Simulation summary

With HSE06, we obtain for tetragonal Ca₂FeAlPO₃ (P4/nmm, no. 129) a calculated band gap Eg of 0.68 eV.